Crystal & Symmetry & Functional & Peak center of the strongest Raman line [cm⁻¹] & Percentage share of the strongest Raman line in the spectrum's area & Differential Raman cross section per unit volume of the strongest line [×10⁻⁹ per cm per sr] & Total Raman scattering efficiency [×10⁻⁹ per cm per sr] & Average electronic contribution to the dielectric constant & observed \\
\hline
monoclinic silicon diphosphate & P2_1/c & DFT-r2SCAN & 396 & 14 & 19 & 140 & 2.61 & - \\
orthorhombic divanadium pentoxide & Pmmn & r2SCAN+rVV10 and r2SCAN & 153 & 30 & 2300 & 7700 & 5.26 & electronic permittivity = 4 \\
CuPt-ordered GaAlAs2 & - & DFT-r2SCAN & 256 & 51 & 1300 & 2500 & 9.80 & - \\
CuScAs2O7 & C2 & DFT-r2SCAN & 441 & 16 & 1800 & 11000 & 4.21 & - \\
MgHg2S3 & Cmc21 & r2SCAN+rVV10 and r2SCAN & 89 & 45 & 980 & 2200 & 6.28 & - \\
half-Heusler TiCoAs & - & DFT-r2SCAN & 289 & 91 & 6900 & 7600 & 17.65 & - \\
Ag2CdSiSe4 & I-42m & r2SCAN+rVV10 and r2SCAN & 220 & 41 & 3400 & 8100 & 7.22 & - \\
TlNdMo2O8 & P4/nnc & DFT-r2SCAN & 924 & 30 & 390 & 1300 & 3.98 & - \\
SrLaAl3O7 (strontium lanthanum aluminum oxide) & Cmm2 & DFT-r2SCAN & 593 & 13 & 14 & 110 & 3.10 & - \\